orthorhombic AlS in #44, temperature: 300
functional: r2SCAN meta-GGA
largest eigenvalue of κ_lat (r2SCAN, phonon BTE, T = 300 K): 23.87 W m-1 K-1
average lattice thermal conductivity κL at 300 K without isotope scattering (Boltzmann transport equation, r2SCAN): 17.62 W m-1 K-1
4ph scattering rate Γ_4ph normalised by the total rate for heat-carrying modes at 300 K (BTE with r2SCAN force constants): 7.5 %
Λ at κ_cum/κL = 0.5 (r2SCAN phonon BTE, 300 K): 70.1 nm
a-axis lattice thermal conductivity at 300 K (r2SCAN, phonon BTE): 23.87 W m-1 K-1
b-axis κl at T = 300 K obtained by solving the BTE with the r²SCAN functional: 13.00 W m-1 K-1

monoclinic Na₂C₂O₄ in #14
functional: r2SCAN meta-GGA
largest eigenvalue of κ_lat (r2SCAN, phonon BTE, T = 300 K): 1.94 W m-1 K-1

ferroelectric LiNbO₃
functional: r2SCAN meta-GGA
largest eigenvalue of κ_lat (r2SCAN, phonon BTE, T = 300 K): 5.54 W m-1 K-1

monoclinic Y₂O₂(O₂) in #12
functional: r2SCAN meta-GGA
largest eigenvalue of κ_lat (r2SCAN, phonon BTE, T = 300 K): 18.72 W m-1 K-1